DFT results

Compound  Space group  experiment  Method  Result
TiInBa2S5  Cmc2_1  -  r2SCAN+rVV10  pressure derivative of the band gap -19.6 meV/GPa; calculated dE_g/d ln V 0.95 eV; calculated volume deformation potential of the minimum direct band gap 0.79 eV; log-log slope of magnetic moment versus volume 0.19; bulk modulus under hydrostatic loading 48.4 GPa
GeTeSe  P1  -  r2SCAN+rVV10  pressure derivative of the band gap -105 meV/GPa; calculated dE_g/d ln V 2.07 eV; calculated volume deformation potential of the minimum direct band gap -0.04 eV; bulk modulus under hydrostatic loading 19.6 GPa
MgCr2HfS6  R3  -  DFT-r2SCAN  pressure derivative of the band gap 16.1 meV/GPa; calculated dE_g/d ln V -1.46 eV; calculated volume deformation potential of the minimum direct band gap -0.69 eV; log-log slope of magnetic moment versus volume 0.46; bulk modulus under hydrostatic loading 90.8 GPa
zirconium triselenide (ZrSe3)  P2_1/m  -  r2SCAN+rVV10  pressure derivative of the band gap -141 meV/GPa; calculated dE_g/d ln V 4.88 eV; calculated volume deformation potential of the minimum direct band gap 4.53 eV; bulk modulus under hydrostatic loading 34.6 GPa
C16H16Cl2O2Sn  Cc  -  r2SCAN+rVV10  pressure derivative of the band gap -93.5 meV/GPa; calculated dE_g/d ln V 1.09 eV; calculated volume deformation potential of the minimum direct band gap 1.05 eV; bulk modulus under hydrostatic loading 11.7 GPa
ordered Mg0.5Cd0.5O  R3m  -  DFT-r2SCAN  pressure derivative of the band gap 6.2 meV/GPa; calculated dE_g/d ln V -0.68 eV; calculated volume deformation potential of the minimum direct band gap -0.68 eV; bulk modulus under hydrostatic loading 110 GPa
Al2TeSe2  I4_1md  -  r2SCAN+rVV10  pressure derivative of the band gap -9.9 meV/GPa; calculated dE_g/d ln V 0.28 eV; bulk modulus under hydrostatic loading 28.1 GPa
Ta2FeF12  P-1  -  r2SCAN+U+rVV10  pressure derivative of the band gap -54.8 meV/GPa; calculated dE_g/d ln V 1.25 eV; calculated volume deformation potential of the minimum direct band gap 1.32 eV; log-log slope of magnetic moment versus volume 0.00; bulk modulus under hydrostatic loading 22.8 GPa
CuTcO4  Cmcm  -  DFT-r2SCAN  pressure derivative of the band gap 14.3 meV/GPa; calculated dE_g/d ln V -0.55 eV; calculated volume deformation potential of the minimum direct band gap 0.65 eV; bulk modulus under hydrostatic loading 38.5 GPa
Ca11Si4O18S  I4/mmm  -  DFT-r2SCAN  pressure derivative of the band gap 26.2 meV/GPa; calculated dE_g/d ln V -2.85 eV; calculated volume deformation potential of the minimum direct band gap -2.85 eV; bulk modulus under hydrostatic loading 109 GPa
Ta2CuSr3O9  C2/m  -  DFT-r2SCAN  pressure derivative of the band gap -6.0 meV/GPa; calculated dE_g/d ln V 0.93 eV; calculated volume deformation potential of the minimum direct band gap 0.89 eV; log-log slope of magnetic moment versus volume -0.04; bulk modulus under hydrostatic loading 155 GPa
C14H16N2O6Zn  P-1  -  r2SCAN+rVV10  pressure derivative of the band gap -25.3 meV/GPa; calculated dE_g/d ln V 0.32 eV; calculated volume deformation potential of the minimum direct band gap 0.12 eV; bulk modulus under hydrostatic loading 12.6 GPa
CaZrTi2O7  C2  -  DFT-r2SCAN  pressure derivative of the band gap 25.1 meV/GPa; calculated dE_g/d ln V -2.94 eV; bulk modulus under hydrostatic loading 117 GPa
MnRb4SbCl12  P4/mmm  -  r2SCAN+U+rVV10  pressure derivative of the band gap -92.0 meV/GPa; calculated dE_g/d ln V 1.47 eV; log-log slope of magnetic moment versus volume 0.08; bulk modulus under hydrostatic loading 16.0 GPa
KMnF3  Pnma  KMnF3 (cubic perovskite, Pm-3m): bulk modulus 64.89 GPa (298 K, adiabatic, from single-crystal elastic constants, ultrasonic pulse)  r2SCAN+U  pressure derivative of the band gap 5.7 meV/GPa; calculated dE_g/d ln V -0.37 eV; calculated volume deformation potential of the minimum direct band gap -0.64 eV; log-log slope of magnetic moment versus volume 0.06; bulk modulus under hydrostatic loading 65.4 GPa
sodium dichromate (Na2Cr2O7)  P-1  -  DFT-r2SCAN  pressure derivative of the band gap -10.7 meV/GPa; calculated dE_g/d ln V 0.24 eV; calculated volume deformation potential of the minimum direct band gap 0.27 eV; bulk modulus under hydrostatic loading 22.5 GPa